formula	symmetry	case	expt.	method	remark	result
Ba2AuP	Fm-3m	-	-	PBEsol	doubtful	mean electronic relative permittivity 20.10; long-wavelength refractive index (mean over directions) 4.483
Cd2OS	I-42d	neutral cadmium-site vacancy, Cd-rich growth conditions	-	r2SCAN	-	change of net moment 0.0 μB
CaNi2B2	C2/c	-	-	r2SCAN	-	plasma frequency 2.45 eV; rms Fermi velocity 3.70 ×10⁵ m/s; resistivity times mean free path 32.2 ×10⁻¹⁶ Ω m²; lowest plasma frequency 1.39 eV; highest plasma frequency 3.02 eV; resistivity times mean free path along best axis 21.8 ×10⁻¹⁶ Ω m²
Cs4MnSb2Br12	R-3m	-	-	r2SCAN+U+rVV10	-	electron density of states mass 0.99 m_e; effective density of conduction states at 300 K 2.5e+19 per cm³; distance to the next conduction band of its spin 0.17 eV; hole mass 1.4 m_e; hole density of states mass 2.7 m_e; effective density of valence states at 300 K 1.1e+20 per cm³
aravaipaite (Pb3AlF9·H2O)	P-1	-	-	r2SCAN	without LO-TO splitting	highest zone-center phonon 3499 cm-1
cubic HfRu(111)/hexagonal Hf2S(0001) interface	-	-	-	r2SCAN+rVV10	-	work of separation 4.80 J/m²; shortest distance across 2.49 Å; contact potential -0.34 eV
CsTiGeI6	C2	-	-	r2SCAN+U+rVV10	-	electron density of states mass 5.2 m_e; effective density of conduction states at 300 K 3e+20 per cm³; distance to the next conduction band of its spin 0.07 eV; distance to the conduction bottom of the other spin 0.74 eV; hole mass 2.0 m_e; hole density of states mass 1.7 m_e
Ni6Cu3Al	P21/m	-	-	r2SCAN	-	mean Bader charge (Ni) -0.35 e; mean Bader charge (Cu) 0.03 e; mean Bader charge (Al) 2.02 e
NbNi6Ga	P4/mmm	-	-	r2SCAN	-	colour CIELAB (L*) 83; colour CIELAB (a*) 4; colour CIELAB (b*) 1; colour CIELAB (C*) 4
C16H12O3	P21	-	-	r2SCAN+rVV10 shifted to the HSE06 gap	-	refractive index at 589 nm (at 28° from c) 1.92; refractive index at 589 nm (along b) 2.02; refractive index at 589 nm (at 22° from a) 2.16
RbAsS2	Cc	-	-	HSE06+BSE	-	binding energy of the lowest direct exciton 0.994 eV; energy of the lowest bright exciton 1.873 eV
MnFe3	Pm-3n	-	-	r2SCAN	-	volume 12 Å³/atom
LiLaBiH	P4/nmm	-	-	HSE06	-	computed band gap 0.5 eV
Cr on 6H-SiC(000-1)	-	-	Cr on SiC (6H): Schottky barrier for electrons 1.15 eV (ex-situ measurement)	r2SCAN with HSE06 band edges	this method failed its lab check	electron barrier 0.94 eV; hole barrier 1.97 eV
Sc5Cu2	C2/c	-	-	r2SCAN	-	states at the Fermi level per eV per atom of its element (Sc 3d) 0.88; states at the Fermi level per eV per atom of its element (Cu 3d) 0.061
Pb2MgSnTe4	R-3m	-	-	PBEsol	-	bulk modulus 47 GPa
Sr2NiCuGe4	Amm2	-	-	r2SCAN	-	resistivity times mean free path along worst axis 29.9 ×10⁻¹⁶ Ω m²
CaCO3	Ama2	-	-	r2SCAN shifted to the HSE06 gap	-	onset of direct absorption at 1 per μm 7.14 eV; computed onset above band gap 0.52 eV; onset of direct absorption at 10 per μm 8.24 eV; direct absorption at 589 nm 0.00 per μm; efficiency of an ideal solar cell 0.5 μm thick by direct absorption 0.0 %
MgHg2CdTe4	I-42m	cadmium antisite on the magnesium site, at the chemical potential limit most favorable to the defect	-	r2SCAN+rVV10 with HSE06 band edges	-	formation energy with Fermi level at valence band top (charge +2) 0.63 eV; formation energy with Fermi level at valence band top (charge 0) -0.03 eV
BaPdLiGa	R3m	constrained to the BaPdCuGa lattice	-	LDA	-	density of states within about 0.2 eV of the Fermi level 0.731 states/eV per atom; mean Fermi velocity 3.265 10⁵ m/s
SrYAg2	P4/mmm	-	-	r2SCAN	-	interband ε2 (3 eV) 6.9; interband ε2 (5 eV) 4.3
NpTaO5	C2/c	-	-	r2SCAN	-	magnetic moment 0.0 μB/atom
Pb3SnSTe3	R3m	-1% [0001] uniaxial strain	-	PET-OMAD-S (machine-learned potential)	-	volume 31 Å³/atom
SrTe3O8	P42/m	-	-	r2SCAN	-	magnetic moment 0.0 μB/atom